First-principles data

## SrCuSb [P6_3/mmc, #194], temperature: 600, bands: hse06, doping: 20
Boltzmann transport at a constant relaxation time (r2SCAN's bands fitted to HSE06's, with spin-orbit coupling) results
S (n-type, 10²⁰ cm⁻³, 600 K, constant τ): -320 uV/K
inertial (conductivity) effective mass at 600 K with 10²⁰ electrons/cm³: 0.78 m₀
complexity factor (n-type, 10²⁰ carriers/cm³, 600 K): 7.3
maximum n-type power factor at 600 K (τ = 10 fs): 79.5 μW/(cm K²)
best-axis power factor S²σ at optimal electron doping at 600 K for a relaxation time of 10 fs: 98.2 μW/(cm K²)
ratio of the maximum n-type power factor along the best axis to the worst-axis power factor at the same carrier concentration and 600 K: 2.3